Simulation summary

At the r2SCAN+rVV10 level, the Pr₂O₂S(0001)/hexagonal MoTe₂(0001) interface shows a work of interfacial separation of 0.38 J/m^2, a shortest nearest-neighbour distance across the interface of 3.16 Å and an interfacial dipole shift of -0.09 eV.
At the MS-PBEl level, CuAl₅ (P2/m, #10) shows a density of states N(E) averaged over approximately EF ± 0.2 eV of 0.369 states/eV per atom.
According to DFT-PBEsol, Ta₅Nb₅Ru₂ (P2/m, #10) (1:1 superlattice) has a density of states N(E) averaged over approximately EF ± 0.4 eV of 0.721 states/eV per atom.
According to r2SCAN+rVV10, RbTaI2Br4 (Ama2) has a theoretical electronic band gap of 1.27 eV.
At the PET-MAD-S 1.6 (machine-learned potential) level, TaNb₂C₂ (Immm, #71) shows a lowest optical phonon frequency at Γ (imaginary shown as negative) of 122.0 cm^-1.
According to DFT-r2SCAN, Al5As3Sb2 (R3m) has a volume per atom of 25.4 Å³/atom.
According to r2SCAN+SOC, Al substituting for Ge in Zr5SnGe2 (Fmmm) (1 in 8) has an energy of substitution of 1.10 eV.
At the DFT-r2SCAN level, MgInCrS4 (Imma) shows a band gap pressure coefficient of 3.6 meV/GPa, a theoretical band gap volume deformation potential of -0.28 eV, a theoretical direct-gap volume deformation potential aV of -1.15 eV, a volume dependence of the magnetic moment, ∂ln m/∂ln V of 0.37 and a K of 78.4 GPa.
According to DFT-PBEsol, arsenic incorporated on the silicon sublattice (As_Si) (9-fold site) in MgRh₆Si₄ (P6̄m2, #187) (substituted fraction x = 1/12) has a density of states N(E) averaged over approximately EF ± 0.4 eV of 0.375 states/eV per atom.
According to DFT-r2SCAN, ScO2 (C2/m) has a theoretical density of 4.04 g/cc, a formation energy with respect to competing phases of 77 meV atom⁻¹ and a cohesive energy of 6.38 eV atom⁻¹.
According to DD-r2SCANH, geikielite (MgTiO3) (R-3) has a theoretical electronic band gap of 5.95 eV. In experiments on it, the band gap is 3.7 eV (geikielite).
According to DFT-HSE06, electrons in SmCuPb (P63mc) has a thermoelectric power at 300 K and a carrier density of 1e+18 cm⁻³ of -13 uV/K, a thermoelectric power at 300 K and a carrier density of 1e+19 cm⁻³ of -13 uV/K, a thermoelectric power at 300 K and a carrier density of 1e+20 cm⁻³ of -13 uV/K and a thermoelectric power at 300 K and a carrier density of 1e+21 cm⁻³ of -14 uV/K.
According to DFT-r2SCAN, Mg₄AuSn (R3̄m, #166) has an imaginary part of the interband dielectric function at 3 eV of 29 and an imaginary part of the interband dielectric function at 5 eV of 3.5.
At the mBEEF level, GaY2ScN4 (Cm) shows an effective mass of electrons of 0.37 m_e.
At the DFT-HSE06 level, ScSbO₃ (R3m, #160) (same cell size and shape as InSbO₃) shows a theoretical electronic band gap of 4.77 eV.
According to DFT-r2SCAN, MgLaNS (P4/mmm, #123) has a volume per atom of 19.1 Å³/atom.
According to r2SCAN+rVV10 with HSE06 band edges, a cadmium vacancy (V_Cd) in HgCd₃Cl₈ (R3̄m, #166) (in equilibrium with the host's decomposition products) has a formation energy (EF = Eg/2) of 2.16 eV.
At the r2SCAN+rVV10 level, Tl₄La₃YS₈ (R3̄m, #166) shows an electron effective mass in the ab plane of 1.1 m_e and an electron effective mass along [001] of 3.1 m_e.
At the DFT-HSE06 level, LuNb2Al4 (I4/mmm) (+3% biaxial strain in the (001) plane) shows a density of states N(E) averaged over approximately EF ± 0.2 eV of 0.406 states/eV per atom, a ΔE vs. the undeformed cell of 26.89 meV atom⁻¹ and a mean in-plane normal stress in the tension-positive convention of 7.292 GPa.
At the HSEsol level, CdZn₄Se₅ (I4̄, #82) shows a high-frequency dielectric constant ε∞ of 6.19, a lowest Γ-point optical vibrational wavenumber of 67 cm^-1 and a highest zone-centre phonon wavenumber with the longitudinal-optical (LO) correction of 250 cm^-1.
According to G0W0@r2SCAN, TiNb₃C₄ (Cmmm, #65) has a τe at 2 eV (G₀W₀) of 8.4 fs, an electron λ_inel (2 eV, G₀W₀) of 3.7 nm, an electron λ_inel (5 eV, G₀W₀) of 1.2 nm, a G0W0 quasiparticle lifetime of holes 2 eV below the Fermi level of 12.6 fs and an inelastic mean free path (IMFP) of 2 eV holes from G₀W₀ of 9.4 nm.
According to DFT-r2SCAN, AgCu₂SbS₄ (I4̄2m, #121) (remark: may be too low, without LO-TO splitting) has a maximum phonon frequency of 343 cm^-1.
At the r2SCAN+rVV10 with HSE06 band edges level, MgBe₂N₂(0001)/Ge(111), coincidence cell 2 shows a valence band lineup (MgBe₂N₂ measured from Ge) of -1.89 eV and a conduction band lineup (MgBe₂N₂ measured from Ge) of 2.86 eV.
According to SevenNet-l3i5+D3(BJ) (machine-learned potential), Y₃Sc₄N₇ (I4mm, #107) has a G_Hill of 127.2 GPa, an E_VRH of 309.5 GPa, an elastic modulus C11 of 348.2 GPa, an elastic modulus C12 of 102.4 GPa, an elastic modulus C13 of 93.14 GPa and an elastic modulus C33 of 367.7 GPa.
According to r2SCAN with HSE06 band edges, tin incorporated on the indium sublattice (Sn_In) in InAlN₂ (I4̄2d, #122) has a (0/+) charge transition level above the VBM of 2.51 eV and a (0/+) charge transition level below the CBM of 0.03 eV.
At the DFT-r2SCAN level, SrCaPdAg (F4̄3m, #216) shows a reflectance (λ = 450 nm) of 45 %, a reflectance (λ = 550 nm) of 65 %, a reflectance (λ = 633 nm) of 69 % and a reflectance (λ = 650 nm) of 69 %.
According to DFT-r2SCAN, CaAcReO₆ (P312, #149) has a minimum Re–O interatomic distance of 1.88 Å, a minimum Ca–O interatomic distance of 2.28 Å and a minimum Ac–O interatomic distance of 2.53 Å.
At the r2SCAN+rVV10 and r2SCAN level, BaCu₂GeSe₄ (P3₁21, #152) (remark: signs depend on the cell's orientation) shows a piezoelectric matrix element e11 (stress-charge form) of 0.04 C/m2 and a piezoelectric matrix element e14 (stress-charge form) of -0.02 C/m2.
At the r2SCAN+rVV10 with HSE06 band edges level, hydrogen at an interstitial site (Hᵢ) in Hg₂GeO₄ (Fddd, #70) (in equilibrium with the host's decomposition products) shows a formation energy (EF = Eg/2) of 0.04 eV.
According to DFT-r2SCAN, Ni₂FeSi (P4/mmm, #123) has an imaginary part of the interband dielectric function at 3 eV of 13 and an imaginary part of the interband dielectric function at 5 eV of 8.2.
At the DFT-HSE06 level, niobium incorporated on the hafnium site (Nb_Hf) in melt-quenched amorphous HfSiO (atomic ratio Hf:Si:O = 16.7:16.7:66.7) (mean across sites) (remark: this method missed its lab check; a learned potential made the glass) shows an Et − EV, vertical transition +1 → 0 of 5.12 eV, a vertical trap depth below the conduction band edge for q = +1 → 0 of 0.82 eV, an Et − EV, vertical transition 0 → +1 of 2.45 eV, a vertical trap depth below the conduction band edge for q = 0 → +1 of 3.49 eV, an Et − EV, vertical transition -1 → 0 of 3.55 eV and a vertical trap depth below the conduction band edge for q = -1 → 0 of 2.38 eV.
At the HSE06 with spin-orbit coupling where it matters, averaged at 300 K, over all directions level, cobalt antimony sulfide (CoSbS) (P2₁3, #198) shows an avg. mh* at the HSE06 level of 0.414 m_e.